Computed values

Hf2Fe3Ru in P63/mmc | r2SCAN | energy above the ground-state hull 110 meV/atom | E_coh 5.81 eV/atom | density of states at the Fermi level 0.52 per eV per atom | bare electronic specific heat coefficient γ 7.44 mJ/(mol K²) | ρ 11.59 g/cc | ΔHf (incl. SOC) -0.312 eV/atom
SnPt6Ti in #123 | r2SCAN | energy above the ground-state hull 0.0 meV/atom | E_coh 5.92 eV/atom | density of states at the Fermi level 0.30 per eV per atom | bare electronic specific heat coefficient γ 5.68 mJ/(mol K²) | ρ 17.68 g/cc | ΔHf (incl. SOC) -0.637 eV/atom
Al3Ir2Mg in #65 | r2SCAN | energy above the ground-state hull 83 meV/atom | E_coh 5.18 eV/atom | density of states at the Fermi level 0.23 per eV per atom | bare electronic specific heat coefficient γ 3.30 mJ/(mol K²) | ρ 7.71 g/cc | ΔHf (incl. SOC) -0.701 eV/atom
DyLiGe in #189 | r2SCAN | energy above the ground-state hull 0.0 meV/atom | density of states at the Fermi level 0.04 per eV per atom | bare electronic specific heat coefficient γ 0.27 mJ/(mol K²) | ρ 6.62 g/cc
Rb2Ni2US4 in C2/m | r2SCAN | energy above the ground-state hull 31 meV/atom | E_coh 4.38 eV/atom | density of states at the Fermi level 0.46 per eV per atom | bare electronic specific heat coefficient γ 9.81 mJ/(mol K²) | ρ 5.27 g/cc | ΔHf (incl. SOC) -1.257 eV/atom
Al3NiLa in #107 | r2SCAN | energy above the ground-state hull 46 meV/atom | E_coh 4.44 eV/atom | density of states at the Fermi level 0.52 per eV per atom | bare electronic specific heat coefficient γ 6.15 mJ/(mol K²) | ρ 4.80 g/cc
NpGdSe4 in #44 | r2SCAN+rVV10 | energy above the ground-state hull 33 meV/atom | E_coh 5.05 eV/atom | density of states at the Fermi level 0.55 per eV per atom | bare electronic specific heat coefficient γ 7.74 mJ/(mol K²) | ρ 7.88 g/cc | ΔHf (incl. SOC) -1.682 eV/atom
SnHg2SiAs4 in #82 | r2SCAN+rVV10 | energy above the ground-state hull 31 meV/atom | E_coh 2.79 eV/atom | density of states at the Fermi level 0.002 per eV per atom | bare electronic specific heat coefficient γ 0.040 mJ/(mol K²) | ρ 6.80 g/cc | ΔHf (incl. SOC) -0.049 eV/atom
PbPdCa in #62 | r2SCAN | energy above the ground-state hull 0.0 meV/atom | E_coh 3.70 eV/atom | density of states at the Fermi level 0.43 per eV per atom | bare electronic specific heat coefficient γ 3.06 mJ/(mol K²) | ρ 8.23 g/cc | ΔHf (incl. SOC) -0.700 eV/atom
Pb3Pt2PdLa3 in #189 | r2SCAN | energy above the ground-state hull 0.0 meV/atom | E_coh 4.95 eV/atom | density of states at the Fermi level 0.42 per eV per atom | bare electronic specific heat coefficient γ 8.82 mJ/(mol K²) | ρ 11.32 g/cc | ΔHf (incl. SOC) -0.965 eV/atom
TaNiCu2 in Pmmn | r2SCAN | energy above the ground-state hull 83 meV/atom | E_coh 5.16 eV/atom | density of states at the Fermi level 0.51 per eV per atom | bare electronic specific heat coefficient γ 4.84 mJ/(mol K²) | ρ 11.98 g/cc | ΔHf (incl. SOC) -0.063 eV/atom
Y4Ca in #87 | r2SCAN | energy above the ground-state hull 119 meV/atom | E_coh 3.59 eV/atom | density of states at the Fermi level 0.88 per eV per atom | bare electronic specific heat coefficient γ 10.35 mJ/(mol K²) | ρ 3.75 g/cc
Mn3P2 (trimanganese diphosphide) in #62 | r2SCAN | energy above the ground-state hull 5 meV/atom | E_coh 3.84 eV/atom | density of states at the Fermi level 0.38 per eV per atom | bare electronic specific heat coefficient γ 4.45 mJ/(mol K²) | ρ 5.30 g/cc [lab value: Mn3P2 (phase not stated): density = 5.12 g/cm³ (291 K)]
Au3PtCa2Ge4 in #115 | r2SCAN | energy above the ground-state hull 69 meV/atom | E_coh 4.08 eV/atom | density of states at the Fermi level 0.43 per eV per atom | bare electronic specific heat coefficient γ 10.1 mJ/(mol K²) | ρ 9.51 g/cc | ΔHf (incl. SOC) -0.528 eV/atom
Ni2NaRb3Cl9 in #164 | r2SCAN+U+rVV10 | energy above the ground-state hull 65 meV/atom | density of states at the Fermi level 0.23 per eV per atom | bare electronic specific heat coefficient γ 8.1 mJ/(mol K²) | ρ 3.28 g/cc
Zn4CuTi5 in #51 | r2SCAN | energy above the ground-state hull 31 meV/atom | E_coh 3.53 eV/atom | density of states at the Fermi level 0.64 per eV per atom | bare electronic specific heat coefficient γ 15.1 mJ/(mol K²) | ρ 6.16 g/cc
La2Pd3AuSb4 in P-4m2 | r2SCAN | energy above the ground-state hull 36 meV/atom | E_coh 4.25 eV/atom | density of states at the Fermi level 0.32 per eV per atom | bare electronic specific heat coefficient γ 7.6 mJ/(mol K²) | ρ 9.08 g/cc | ΔHf (incl. SOC) -0.876 eV/atom
ZnRh6Mn5 in #71 | r2SCAN | energy above the ground-state hull 2 meV/atom | E_coh 4.62 eV/atom | density of states at the Fermi level 0.68 per eV per atom | bare electronic specific heat coefficient γ 19.2 mJ/(mol K²) | ρ 9.59 g/cc
BiSnCu in #216 | r2SCAN | energy above the ground-state hull 162 meV/atom | E_coh 2.98 eV/atom | density of states at the Fermi level 0.35 per eV per atom | bare electronic specific heat coefficient γ 2.46 mJ/(mol K²) | ρ 8.91 g/cc | ΔHf (incl. SOC) 0.190 eV/atom
FeMn2S4 in #74 | r2SCAN | energy above the ground-state hull 63 meV/atom | E_coh 4.09 eV/atom | density of states at the Fermi level 0.27 per eV per atom | bare electronic specific heat coefficient γ 4.34 mJ/(mol K²) | ρ 3.76 g/cc
PdRh3Ca2Ge4 in #115 | r2SCAN | energy above the ground-state hull 85 meV/atom | E_coh 4.76 eV/atom | density of states at the Fermi level 0.62 per eV per atom | bare electronic specific heat coefficient γ 14.7 mJ/(mol K²) | ρ 7.25 g/cc
Sc2PdZn in Fm-3m | r2SCAN | energy above the ground-state hull 17 meV/atom | E_coh 4.05 eV/atom | density of states at the Fermi level 0.56 per eV per atom | bare electronic specific heat coefficient γ 5.24 mJ/(mol K²) | ρ 5.98 g/cc
TaCrS4 in #10 | r2SCAN+rVV10 | energy above the ground-state hull 12 meV/atom | E_coh 5.14 eV/atom | density of states at the Fermi level 0.05 per eV per atom | bare electronic specific heat coefficient γ 0.66 mJ/(mol K²) | ρ 5.03 g/cc | ΔHf (incl. SOC) -1.070 eV/atom
SnPt3Sb5 in #10 | r2SCAN | energy above the ground-state hull 0.0 meV/atom | E_coh 4.19 eV/atom | density of states at the Fermi level 0.22 per eV per atom | bare electronic specific heat coefficient γ 4.59 mJ/(mol K²) | ρ 10.21 g/cc | ΔHf (incl. SOC) -0.511 eV/atom